DFT results

V6AlGe (space group Pm-3) by MACE-MPA-0 (machine-learned potential) → formation energy -0.2 eV/atom
Pd3Te4(20-1) surface (space group C2/m), terminated by Te over Pd by r2SCAN → mean in-plane tensile surface stress 1.1 N/m
alpha-Al2O3 (space group R-3c), Cl on O's site next to Mg on Al's site by HSE06 → pair binding energy (energy cost of separating the pair) for Fermi energy at the valence band edge 1.00 eV, pair binding energy (energy cost of separating the pair) for Fermi energy at mid-gap 0.78 eV, pair binding energy (energy cost of separating the pair) for neutral defects 8.20 eV
V4InC2As (space group P-6m2) by PET-OMat-S (machine-learned potential) → lowest zone-center optical phonon frequency (negative if imaginary) 80.82 cm-1
Ti4CN3 (space group Cmmm), ε_[010] = -0.8%, uniaxial by GFN1-xTB (tight binding) → volume 9 Å³/atom
Bi4O7 (space group P-1) by r2SCAN → percent expansion of the a axis for 1% volume expansion 0.37, percentage b-axis strain at 1% volumetric strain 0.50, Δc/c_0 in percent at a ΔV/V_0 of 1% 0.17
Sc8PTe3Se3 (space group R-3m) by r2SCAN → Te 5p electron count per atom (filled states) 4.7, normalized first moment of the occupied Te 5p projected density of states about E_F -4.17 eV, Se 4p electron count per atom (filled states) 4.7, normalized first moment of the occupied Se 4p projected density of states about E_F -5.28 eV
tetradymite-type Sb2Te2Se (space group R-3m), Se-site F (F_Se) by r²SCAN+rVV10 with HSE06 band edges (remark: further charges may be stable) → (+/0) donor level above the valence band 0.34 eV, (+/0) donor level below the conduction band 0.00 eV
Cs2HfBrCl5 (space group I4mm) by r²SCAN+rVV10 → EFG V_zz (Cs) -1.36 ×10²¹ V/m², electric field gradient asymmetry η at the cesium nucleus 0.05, magnitude of the Cs quadrupole coupling constant 0.113 MHz, highest Cs NQR frequency 0.024 MHz, EFG V_zz (Hf) 4.31 ×10²¹ V/m², electric field gradient asymmetry η at the hafnium nucleus 0.00
Ba8Sn3Sb4O24(111) surface (space group Cmmm) by r2SCAN (remark: perhaps lowered by a distortion) → E_surf 1.3 J/m^2
LaTi2Al20 (space group Fd-3m) by r²SCAN+rVV10 → net magnetization 0.0 μB/atom
Sr2Mn2CP2 (space group C2/m) by MS-B86bl → average DOS within approximately ±0.2 eV of the Fermi level 0.633 states/eV per atom